compound & symmetry & method & Drude plasma energy ħΩ_p [eV] & vF,rms [×10⁵ m/s] & interconnect figure of merit ρλ [×10⁻¹⁶ Ω m²] & lowest Drude plasma frequency [eV] & ωp,max [eV] & best-axis ρλ [×10⁻¹⁶ Ω m²] \\
\hline
Y3Sb2As & I4/mmm & r²SCAN+rVV10 & 1.87 & 5.90 & 85.1 & 1.80 & 2.00 & 74.6 \\